Simulation summary

TiSc2N3 in Cmcm, No. 63 was studied in PBEsol, where its unit-cell volume (24 atoms) equals 250.0 Å³ and its volume per atom equals 10.42 Å³.
Within PET-OMat-S (machine-learned potential), Al3Co2 in R-3m, No. 166 is found to have a unit-cell volume (hexagonal axes, Z = 3) of 196.7 Å³.
NbFe3Sr3Si2O14 in P321, No. 150 was studied in r2SCAN+U, where its unit-cell volume (Z = 1) equals 308.2 Å³.
Within GAM, CuAg5ZnO8 in Immm is found to have a unit-cell volume of 488.7 Å³ and a number of atoms in the cell of 30.
Within r2SCAN+U, alluaudite-type NaCu4As3O12 is found to have a unit-cell volume of 964.8 Å³, a number of atoms in the cell of 80 and a volume per atom of 12.06 Å³.
Within LDA, Zr3TiBi2Sb2 in P3m1 is found to have a unit-cell volume (8 atoms) of 189.3 Å³.
Within r2SCAN+D3(BJ), C12H8N2Te4 in P-1, No. 2 is found to have a unit-cell volume (26 atoms) of 335.6 Å³.
Cs2K3CuBi2 in R3m was studied in PBEsol+D3(BJ), where its unit-cell volume (hexagonal axes) equals 861.1 Å³ and its number of atoms in the cell equals 24.
Ga5As2Sb3 in R3m, No. 160 was studied in r2SCAN, where its unit-cell volume (hexagonal axes) equals 792.6 Å³ and its number of formula units Z equals 3.
WHfS2Se2 in P3m1 was studied in PBE+D3(BJ), where its unit-cell volume (6 atoms) equals 123.1 Å³.
Within r2SCAN, Ir2NbB2 in P31, No. 144 is found to have a unit-cell volume (Z = 3) of 173.4 Å³.
Within r2SCAN, ScNa2PSe2S2 in P2/m, No. 10 is found to have a unit-cell volume of 167.4 Å³ and a number of formula units Z of 1.
Within r2SCAN+U+rVV10, VLiI3 in R3c, No. 161 is found to have a unit-cell volume (hexagonal axes, Z = 6) of 889.8 Å³.
Within r2SCAN, Al2S3 in Cc is found to have a unit-cell volume of 438.2 Å³, a number of formula units Z of 4 and a volume per atom of 21.91 Å³.
Within r2SCAN, Rh7PtGa4 in P-1 is found to have a unit-cell volume of 168.0 Å³, a number of formula units Z of 1 and a volume per atom of 14.00 Å³.
Within PBEsol, IrNi3 in Pmm2, No. 25 is found to have a unit-cell volume (4 atoms) of 46.06 Å³.